DFT results

According to rVV10, rhombohedral stannic sulfide (SnS2) [R-3m, no. 166] has a unit cell volume (hexagonal axes) of 215.8 Å³ and a number of atoms in the cell of 9. At the DFT (PBEsol) level, orthorhombic MgCrCo2B4 [Pmmm, no. 47] shows a unit cell volume of 70.67 Å³ and a number of atoms in the cell of 8. At the SevenNet-0 (machine-learned potential) level, orthorhombic niobia (Nb2O5) [Pmmn, no. 59] shows a unit cell volume of 206.0 Å³, a number of formula units Z of 2 and a volume per atom of 14.71 Å³. At the r2SCAN+rVV10 level, triclinic Cs2GeO2 [P-1, no. 2] shows a unit cell volume (20 atoms) of 502.6 Å³ and a volume per atom of 25.13 Å³. At the r2SCAN meta-GGA level, Ca2AuZn2As3 [P63/mmc] shows a unit cell volume of 347.5 Å³, a number of formula units Z of 2 and a volume per atom of 21.72 Å³. At the PET-OMat-S (machine-learned potential) level, hexagonal titanium(III) nitride (TiN) [P-62m, no. 189] shows a unit cell volume (6 atoms) of 63.45 Å³ and a volume per atom of 10.57 Å³. According to SevenNet-l3i5 (machine-learned potential), hafnium zirconate (HfZrO4) [P21, no. 4] has a unit cell volume of 143.5 Å³ and a number of atoms in the cell of 12. According to PBEsol+D3(BJ), cubic K8Te3Se [Pm-3m, no. 221] has a unit cell volume (12 atoms) of 472.3 Å³. According to DFT (PBEsol), orthorhombic Pd3Co5 [Pmm2, no. 25] has a unit cell volume (Z = 1) of 97.08 Å³. According to r2SCAN meta-GGA, orthorhombic SnGe [Pmma, no. 51] has a unit cell volume (4 atoms) of 115.6 Å³. At the r2SCAN meta-GGA level, Zr2Al [Cmmm] shows a unit cell volume (Z = 10) of 616.2 Å³ and a volume per atom of 20.54 Å³. At the r2SCAN meta-GGA level, monoclinic AgAsS2 [Cc, no. 9] shows a unit cell volume of 343.2 Å³ and a number of formula units Z of 4.